* CrTiF6 (C2/m, monoclinic): r2SCAN+U absolute value of the nuclear quadrupole coupling constant of titanium 52.2 MHz, highest-frequency Ti NQR line 11.2 MHz
* Cs2KLa3Te6 (C2/m, monoclinic), on the lattice of Cs2KAc3Te6: GGA-PBEsol lowest optical-branch frequency at the BZ center (negative for an imaginary mode) 46.29 cm^-1, average electronic part of the relative permittivity 6.057, n_avg (long-wavelength limit, mean over directions) 2.461
* TiO2 (P63/mmc, hexagonal): DFT-LDA calculated energy band gap 3.2 eV; vs lab value: TiO2 (phase not stated): band gap = 3.1 eV (298 K)
* C9H7BrCl3N3 (P21): r2SCAN+rVV10 shifted to the HSE06 gap b-axis refractive index at 589 nm 1.66, real part of the refractive index at 589 nm with the electric field 34° off the a axis 1.92, principal index of refraction at λ = 589 nm with vibration direction 13° from c 2.05
* Li2W2O7 (P-1, triclinic), O-site N (N_O), site 2i at 0.05 0.11 0.63: r2SCAN with HSE06 band edges zero-phonon line (ZPL) for electron capture at q = 0 2.77 eV, Franck-Condon shift dFC for capture of an electron by a center of charge 0 1.20 eV, average phonon energy for electron capture in charge state 0 64 meV, HR factor S, lower limit (e⁻ capture, charge state 0) 18.8, classical energy barrier to non-radiative electron capture by the defect in charge state 0 0.51 eV, luminescence peak if a centre of charge 0 captures an electron radiatively 1.57 eV
* Zr3AuZn3 (Imm2, orthorhombic): r²SCAN net spin moment 0.2 μB/atom
* Cu2Au6Ge (C2/m): r²SCAN absolute value of the nuclear quadrupole coupling constant of germanium 13.9 MHz, highest-frequency Ge NQR line 2.21 MHz
* BaCdSiSe4 (Ama2): r2SCAN+rVV10 calculated energy band gap 2.5 eV
* Sr2BiV3O11 (1 0 -1) surface (P-1, triclinic), top layer O, then O, O, SrO, SrVO, BiVO2 and V, from the bulk band edges: r²SCAN surface electron affinity 3.9 eV
* NiZnGa4 (P4/mcc, tetragonal): r²SCAN real part of the dielectric function at 633 nm -22, imaginary part of the dielectric function at 633 nm 33
* Mg2Pd9Au (P4/mmm): r²SCAN compression modulus 155 GPa
* Cs3CeHo2Te6 (C2/m, monoclinic), neutral vacant Ho site (Vac_Ho), Ho-rich: r2SCAN+rVV10 E_form 6.2 eV
* K3OCl (Pnma, orthorhombic): r2SCAN+rVV10 average on-site harmonic force constant for potassium 39 N/m, average on-site harmonic force constant for oxygen 71 N/m, average on-site harmonic force constant for chlorine 26 N/m
* Eu3S4 (I-43d, cubic): HSE calculated energy band gap 0.0 eV; vs lab value: optical gap = 1.7 eV (Th3P4 type, optical absorption edge)
* ZrCl3 (P63/mcm, hexagonal): r2SCAN+rVV10 inverse volume compressibility 14.1 GPa
* MgAgZn (Imma, orthorhombic): r²SCAN electron-phonon resistivity at 300 K 8 μΩ-cm
* Ra3Fe2CmO9 (P-3m1, trigonal): r2SCAN+U hull distance 35 meV atom⁻¹, density ρ 9.12 g/cm³, net magnetisation 0.00 μB per formula unit, ΔEf with SOC -2.445 eV/atom
* Cs2NpBr2Cl4 (I4/mmm, tetragonal): r2SCAN+rVV10 magnitude of the Np spin magnetic moment with spin-orbit coupling 2.73 Bohr magnetons, net spin magnetisation including spin-orbit coupling 2.88 μB per formula unit
* amorphous Ge23Se7.7Te69.3: HSE (remark: a learned potential made the glass) calculated Eg excluding tail states 1.31 eV
* HfTi3C2 (P-3m1, trigonal), neutral vacant Hf site (Vac_Hf), 36-atom cell, from the pure elements: r2SCAN+SOC (remark: doubtful: it includes the strain energy of another functional's geometry) E_form 4.8 eV
* ScSi2 (P21/m, monoclinic): HSE average DOS within approximately ±0.4 eV of the Fermi level 0.319 states/eV per atom
* Ni4AsTe7 (P3m1, trigonal): r²SCAN density ρ 7.25 g/cm³, energy relative to competing phases 26 meV atom⁻¹, atomization energy per atom 3.31 eV/atom, DOS at the Fermi level 0.48 per eV per atom
* Li4Co3Ti3Sn2O16 (Cm): r2SCAN+U net spin magnetisation including spin-orbit coupling 1.01 μB per formula unit
* Cs3MgCd2Cl9 (P-3m1, trigonal): HSE calculated Eg (direct) 4.05 eV, calculated band gap with SOC 3.97 eV
* IrPdPt6 (P4/mmm, tetragonal): r²SCAN free-carrier plasma frequency 6.28 eV, r.m.s. Fermi speed 4.05 ×10⁵ m/s, figure of merit ρ0λ 5.84 ×10⁻¹⁶ Ω m², lowest plasma frequency ωp 5.33 eV, highest plasma frequency ωp in any direction 6.70 eV, ρλ product along the best axis 5.30 ×10⁻¹⁶ Ω m²
* Os2Sb2TeS (P-1): HSEsol calculated energy band gap 1.2 eV
* Pd3In (Pm-3m, cubic), In–Pd exchange defect, charge: 0: r²SCAN energy cost of swapping two nearby atoms 0.61 eV
* Ni2CuAl2 (11-20) surface (P3m1, trigonal), 7.9 Å film: TM calculated energy band gap 0.0 eV
* PdInSn (F-43m, cubic): AM05 average DOS within approximately ±0.4 eV of the Fermi level 0.363 states/eV per atom
* ZrOSCl6 (P21/c, monoclinic): r2SCAN+rVV10 shifted to the HSE06 gap absorption threshold for vertical transitions at α = 1 μm⁻¹ 4.57 eV, calculated E_onset − Eg 0.12 eV, absorption threshold for vertical transitions at α = 10 μm⁻¹ 4.86 eV, direct absorption coefficient at 589 nm 0.00 per μm, maximum theoretical PV efficiency for a 0.5-micrometer-thick absorber (direct absorption only) 0.0 %
* Rb2ZrBr6 (Fm-3m): GGA-PBEsol cell volume per atom 33 Å³/atom
* CrTiF7 (C2221, orthorhombic): r2SCAN+U+rVV10 net spin moment 0.0 μB/atom